DFT results

BiSb3Te6 [Cm], two-dimensional structure, thickness of 2 layers
functional: PET-OMAD-S+D3(BJ) (machine-learned potential)
cleavage energy: 0.79 J m-2